DFT results

Within r²SCAN, Ga$_{3}$Ru$_{4}$V (space group I4/mmm, tetragonal) is found to have a mean Bader basin volume (V) of 9.1 Å³, a mean Bader basin volume (Ru) of 16.3 Å³ and a mean Bader basin volume (Ga) of 10.9 Å³.

C$_{24}$H$_{14}$O$_{4}$ (space group P$\bar{1}$, triclinic) was studied in r2SCAN+rVV10, where its mean Bader basin volume (C) equals 9.8 Å³, its mean Bader basin volume (H) equals 6.2 Å³ and its mean Bader basin volume (O) equals 18.0 Å³.

Ru$_{3}$ScBa$_{4}$O$_{12}$ (space group R$\bar{3}$m, rhombohedral) was studied in r²SCAN, where its mean Bader basin volume (Ba) equals 22.2 Å³, its mean Bader basin volume (Sc) equals 8.2 Å³, its mean Bader basin volume (Ru) equals 10.0 Å³ and its mean Bader basin volume (O) equals 12.6 Å³.

Within r²SCAN, MgZnO2 (space group Pmc21) is found to have a mean Bader basin volume (Mg) of 5.0 Å³, a mean Bader basin volume (Zn) of 10.7 Å³ and a mean Bader basin volume (O) of 15.7 Å³.

Within r²SCAN, Zn$_{2}$LuNaF$_{8}$ (space group I422, tetragonal) is found to have a mean Bader basin volume (Na) of 7.7 Å³, a mean Bader basin volume (Lu) of 11.1 Å³, a mean Bader basin volume (Zn) of 9.5 Å³ and a mean Bader basin volume (F) of 13.3 Å³.

LaIrI (space group P-3m1) was studied in r2SCAN+rVV10, where its mean Bader basin volume (La) equals 22.1 Å³, its mean Bader basin volume (Ir) equals 24.1 Å³ and its mean Bader basin volume (I) equals 48.9 Å³.

Within r²SCAN, NiMg (space group Pm$\bar{3}$m, cubic) is found to have a mean Bader basin volume (Mg) of 5.3 Å³ and a mean Bader basin volume (Ni) of 22.1 Å³.

Ti$_{4}$SiN$_{3}$ (space group P6$_{3}$/mmc, hexagonal) was studied in r²SCAN, where its mean Bader basin volume (Ti) equals 8.4 Å³, its mean Bader basin volume (Si) equals 19.9 Å³ and its mean Bader basin volume (N) equals 11.2 Å³.